Calculated properties

* Ag3F4 (No. 176): r2SCAN meta-GGA vibrational contribution to the entropy at 50 K 49.7 J/(mol K), vibrational contribution to the entropy at 100 K 114.8 J/(mol K), vibrational contribution to the entropy at 200 K 211.4 J/(mol K), vibrational contribution to the entropy at 298 K 275.1 J/(mol K), vibrational contribution to the entropy at 600 K 393.4 J/(mol K), vibrational contribution to the entropy at 1000 K 481.6 J/(mol K)
* SrSiB2O6 (No. 148): r2SCAN meta-GGA vibrational contribution to the entropy at 50 K 7 J/(mol K), vibrational contribution to the entropy at 100 K 28 J/(mol K), vibrational contribution to the entropy at 200 K 79 J/(mol K), vibrational contribution to the entropy at 298 K 129 J/(mol K), vibrational contribution to the entropy at 600 K 254 J/(mol K), vibrational contribution to the entropy at 1000 K 366 J/(mol K)
* Ca2Zr3O8 (C2/m): r2SCAN meta-GGA vibrational contribution to the entropy at 50 K 13 J/(mol K), vibrational contribution to the entropy at 100 K 55 J/(mol K), vibrational contribution to the entropy at 200 K 157 J/(mol K), vibrational contribution to the entropy at 298 K 248 J/(mol K), vibrational contribution to the entropy at 600 K 446 J/(mol K), vibrational contribution to the entropy at 1000 K 604 J/(mol K)
* As2Te2S (No. 166): r²SCAN+rVV10 vibrational contribution to the entropy at 50 K 36.0 J/(mol K), vibrational contribution to the entropy at 100 K 89.0 J/(mol K), vibrational contribution to the entropy at 200 K 163.0 J/(mol K), vibrational contribution to the entropy at 298 K 210.5 J/(mol K), vibrational contribution to the entropy at 600 K 296.0 J/(mol K), vibrational contribution to the entropy at 1000 K 359.5 J/(mol K)
* NiSr2SbO6 (No. 87): r²SCAN+U vibrational contribution to the entropy at 50 K 13 J/(mol K), vibrational contribution to the entropy at 100 K 54 J/(mol K), vibrational contribution to the entropy at 200 K 144 J/(mol K), vibrational contribution to the entropy at 298 K 218 J/(mol K), vibrational contribution to the entropy at 600 K 373 J/(mol K), vibrational contribution to the entropy at 1000 K 496 J/(mol K)
* SrCuSn2 (Cmcm): r2SCAN meta-GGA vibrational contribution to the entropy at 50 K 27.6 J/(mol K), vibrational contribution to the entropy at 100 K 73.2 J/(mol K), vibrational contribution to the entropy at 200 K 134.4 J/(mol K), vibrational contribution to the entropy at 298 K 172.8 J/(mol K), vibrational contribution to the entropy at 600 K 241.6 J/(mol K), vibrational contribution to the entropy at 1000 K 292.4 J/(mol K)
* PtPdF6 (No. 148): r2SCAN meta-GGA vibrational contribution to the entropy at 50 K 19.2 J/(mol K), vibrational contribution to the entropy at 100 K 58.4 J/(mol K), vibrational contribution to the entropy at 200 K 135.2 J/(mol K), vibrational contribution to the entropy at 298 K 195.2 J/(mol K), vibrational contribution to the entropy at 600 K 320.8 J/(mol K), vibrational contribution to the entropy at 1000 K 419.2 J/(mol K)
* Fe3Ga4 (C2/m): r2SCAN meta-GGA vibrational contribution to the entropy at 50 K 19.6 J/(mol K), vibrational contribution to the entropy at 100 K 70.7 J/(mol K), vibrational contribution to the entropy at 200 K 161.0 J/(mol K), vibrational contribution to the entropy at 298 K 224.0 J/(mol K), vibrational contribution to the entropy at 600 K 341.6 J/(mol K), vibrational contribution to the entropy at 1000 K 430.5 J/(mol K)
* WGe2 (No. 62): r2SCAN meta-GGA vibrational contribution to the entropy at 50 K 4.8 J/(mol K), vibrational contribution to the entropy at 100 K 24.0 J/(mol K), vibrational contribution to the entropy at 200 K 61.8 J/(mol K), vibrational contribution to the entropy at 298 K 88.5 J/(mol K), vibrational contribution to the entropy at 600 K 138.6 J/(mol K), vibrational contribution to the entropy at 1000 K 176.4 J/(mol K)
* TaOBr3 (C2/m): r²SCAN+rVV10 vibrational contribution to the entropy at 50 K 33.5 J/(mol K), vibrational contribution to the entropy at 100 K 77.5 J/(mol K), vibrational contribution to the entropy at 200 K 142.0 J/(mol K), vibrational contribution to the entropy at 298 K 186.0 J/(mol K), vibrational contribution to the entropy at 600 K 268.5 J/(mol K), vibrational contribution to the entropy at 1000 K 331.0 J/(mol K)
* SrGe7P12 (No. 148): r2SCAN meta-GGA vibrational contribution to the entropy at 50 K 66 J/(mol K), vibrational contribution to the entropy at 100 K 178 J/(mol K), vibrational contribution to the entropy at 200 K 390 J/(mol K), vibrational contribution to the entropy at 298 K 554 J/(mol K), vibrational contribution to the entropy at 600 K 878 J/(mol K), vibrational contribution to the entropy at 1000 K 1126 J/(mol K)
* uklonskovite (NaMg(SO4)F·2H2O): r2SCAN meta-GGA vibrational contribution to the entropy at 50 K 15 J/(mol K), vibrational contribution to the entropy at 100 K 56 J/(mol K), vibrational contribution to the entropy at 200 K 141 J/(mol K), vibrational contribution to the entropy at 298 K 214 J/(mol K), vibrational contribution to the entropy at 600 K 381 J/(mol K), vibrational contribution to the entropy at 1000 K 526 J/(mol K)
* alpha-Bi2O5Se: r²SCAN+rVV10 vibrational contribution to the entropy at 50 K 32.0 J/(mol K), vibrational contribution to the entropy at 100 K 81.6 J/(mol K), vibrational contribution to the entropy at 200 K 161.6 J/(mol K), vibrational contribution to the entropy at 298 K 221.6 J/(mol K), vibrational contribution to the entropy at 600 K 344.8 J/(mol K), vibrational contribution to the entropy at 1000 K 443.2 J/(mol K) [measured: standard entropy = 240 J/(mol K) (polycrystal, 298.15 K, decomposition equilibrium)]
* GaCdAgTe3 (No. 8): r²SCAN+rVV10 vibrational contribution to the entropy at 50 K 59.4 J/(mol K), vibrational contribution to the entropy at 100 K 127.2 J/(mol K), vibrational contribution to the entropy at 200 K 218.4 J/(mol K), vibrational contribution to the entropy at 298 K 275.4 J/(mol K), vibrational contribution to the entropy at 600 K 378.0 J/(mol K), vibrational contribution to the entropy at 1000 K 454.2 J/(mol K)
* PtGeS4 (No. 12): r²SCAN+rVV10 vibrational contribution to the entropy at 50 K 10.2 J/(mol K), vibrational contribution to the entropy at 100 K 37.2 J/(mol K), vibrational contribution to the entropy at 200 K 99.0 J/(mol K), vibrational contribution to the entropy at 298 K 148.8 J/(mol K), vibrational contribution to the entropy at 600 K 246.0 J/(mol K), vibrational contribution to the entropy at 1000 K 321.0 J/(mol K)
* LiLa(CN2)2 (P21/m): r2SCAN meta-GGA vibrational contribution to the entropy at 50 K 8.8 J/(mol K), vibrational contribution to the entropy at 100 K 34.4 J/(mol K), vibrational contribution to the entropy at 200 K 92.0 J/(mol K), vibrational contribution to the entropy at 298 K 140.0 J/(mol K), vibrational contribution to the entropy at 600 K 244.8 J/(mol K), vibrational contribution to the entropy at 1000 K 334.4 J/(mol K)
* MgO (No. 166): r2SCAN meta-GGA vibrational contribution to the entropy at 50 K 0.2 J/(mol K), vibrational contribution to the entropy at 100 K 2.8 J/(mol K), vibrational contribution to the entropy at 200 K 14.8 J/(mol K), vibrational contribution to the entropy at 298 K 27.6 J/(mol K), vibrational contribution to the entropy at 600 K 57.2 J/(mol K), vibrational contribution to the entropy at 1000 K 81.4 J/(mol K) [measured: MgO (Fm-3m): standard entropy = 6.4 cal/(mol K) (298 K, low-temperature heat capacity)]
* BaCdO2 (Pnma): r2SCAN meta-GGA vibrational contribution to the entropy at 50 K 12.8 J/(mol K), vibrational contribution to the entropy at 100 K 40.0 J/(mol K), vibrational contribution to the entropy at 200 K 87.2 J/(mol K), vibrational contribution to the entropy at 298 K 121.2 J/(mol K), vibrational contribution to the entropy at 600 K 186.8 J/(mol K), vibrational contribution to the entropy at 1000 K 237.2 J/(mol K)
* BaS2 (C2/c): r²SCAN+rVV10 vibrational contribution to the entropy at 50 K 15.6 J/(mol K), vibrational contribution to the entropy at 100 K 42.6 J/(mol K), vibrational contribution to the entropy at 200 K 82.8 J/(mol K), vibrational contribution to the entropy at 298 K 109.5 J/(mol K), vibrational contribution to the entropy at 600 K 159.9 J/(mol K), vibrational contribution to the entropy at 1000 K 197.7 J/(mol K)
* SnGaAgSe4 (No. 82): r²SCAN+rVV10 vibrational contribution to the entropy at 50 K 51.1 J/(mol K), vibrational contribution to the entropy at 100 K 118.3 J/(mol K), vibrational contribution to the entropy at 200 K 217.7 J/(mol K), vibrational contribution to the entropy at 298 K 282.1 J/(mol K), vibrational contribution to the entropy at 600 K 401.1 J/(mol K), vibrational contribution to the entropy at 1000 K 490.0 J/(mol K)
* MoTiCu6Se8 (No. 111): r2SCAN meta-GGA vibrational contribution to the entropy at 50 K 70 J/(mol K), vibrational contribution to the entropy at 100 K 202 J/(mol K), vibrational contribution to the entropy at 200 K 416 J/(mol K), vibrational contribution to the entropy at 298 K 560 J/(mol K), vibrational contribution to the entropy at 600 K 830 J/(mol K), vibrational contribution to the entropy at 1000 K 1032 J/(mol K)
* Ga2InSb3 (No. 9): r²SCAN+rVV10 vibrational contribution to the entropy at 50 K 39.6 J/(mol K), vibrational contribution to the entropy at 100 K 97.2 J/(mol K), vibrational contribution to the entropy at 200 K 183.0 J/(mol K), vibrational contribution to the entropy at 298 K 238.8 J/(mol K), vibrational contribution to the entropy at 600 K 340.8 J/(mol K), vibrational contribution to the entropy at 1000 K 417.0 J/(mol K)
* 3R-FeCuO2: r²SCAN+U vibrational contribution to the entropy at 50 K 8.0 J/(mol K), vibrational contribution to the entropy at 100 K 25.2 J/(mol K), vibrational contribution to the entropy at 200 K 59.2 J/(mol K), vibrational contribution to the entropy at 298 K 88.0 J/(mol K), vibrational contribution to the entropy at 600 K 148.8 J/(mol K), vibrational contribution to the entropy at 1000 K 198.0 J/(mol K) [measured: standard entropy = 88.9 J/(mol K) (298 K)]
* CuZnS2O8 (No. 14): r2SCAN meta-GGA vibrational contribution to the entropy at 50 K 16 J/(mol K), vibrational contribution to the entropy at 100 K 56 J/(mol K), vibrational contribution to the entropy at 200 K 140 J/(mol K), vibrational contribution to the entropy at 298 K 210 J/(mol K), vibrational contribution to the entropy at 600 K 370 J/(mol K), vibrational contribution to the entropy at 1000 K 509 J/(mol K)